MACE-MPA-0 (machine-learned potential) gives NbTaTi2C4 (P4mm) a volume of the conventional unit cell of 86.09 Å³ and a number of formula units Z of 1.

MACE-MPA-0 (machine-learned potential) gives NiSi2 (I4/mcm) a cell volume V (Z = 4) of 151.7 Å³ and a volume per atom of 12.64 Å³.

DFT (PBEsol) gives ZnPb2MgTe4 (I-4) a unit cell volume of 602.5 Å³, a number of atoms in the cell of 16 and a volume per atom of 37.66 Å³.

rVV10 gives C6H12CuN2O8 (P-1) a unit cell volume of 258.6 Å³ and a number of formula units Z of 1.